{"formula": "Ba6RhAu2Zn", "sg": "R3", "xc": "r2SCAN", "E above hull [meV atom⁻¹]": 77, "crystal binding energy relative to isolated atoms [eV per atom]": 3.00, "density [g/cc]": 5.57, "SOC-corrected formation energy [eV per atom]": -0.398}
{"formula": "V2W2O11", "sg": "R-3m", "xc": "r2SCAN+U", "heat of formation [eV per atom]": -2.2}